Simulation summary

[DFT-r2SCAN] In₂O (space group Ibam, #72): total magnetic moment per formula unit = 0.00 μB
[r2SCAN+U] α-Cr₂SrO₄: total magnetization = 0.00 μB per formula unit
[r2SCAN+U+rVV10] NaCaFe2Cl8 (space group P-1): total spin moment = 0.00 μB/formula unit
[DFT-r2SCAN] AlBiBa₂O₆ (space group P2₁/m, #11): net moment per formula unit = 0.00 μB
[DFT-HSE06] SnLa₃N (space group Pm3̄m, #221): total magnetic moment = 0.00 μB/formula unit
[r2SCAN+rVV10] CoI₂ (space group I4̄2d, #122): magnetic moment = 0.00 μB/formula unit
[PBEsol+SOC] Fe₄LaCaGe₄ (space group P4/mmm, #123) (remark: another spin order may be lower): total magnetic moment = 8.83 μB per formula unit
[r2SCAN+D4] AlGaCl₆ (space group Cm, #8): net moment per formula unit = 0.00 μB
[DFT-r2SCAN] AlNbTiC (space group P3̄m1, #164): net moment = 0.00 μB/formula unit
[DFT-r2SCAN] Mn₃Ge₇ (space group Im3̄m, #229): net magnetic moment = 0.00 μB/formula unit
[DFT (LDA)] MoCrSi2 (space group P21) (remark: another spin order may be lower): total spin moment = 1.02 μB/formula unit
[DFT-PBE] Ga₄NiCs₃ (space group Pmmn, #59): total magnetic moment = 0.00 μB/formula unit
[DFT-r2SCAN] AgNa₅Ge₂S₇ (space group C2/c, #15): total magnetic moment per formula unit = 0.00 μB
[DFT-r2SCAN] Ni7Sn (space group P-6m2): magnetic moment = 3.60 μB per formula unit
[DFT-r2SCAN] GaPt₃Fe (space group C2/c, #15): total magnetic moment per formula unit = 3.89 μB
[r2SCAN+U] TiHgCs₂F₆ (space group Fm3̄m, #225): magnetic moment per formula unit = 0.00 μB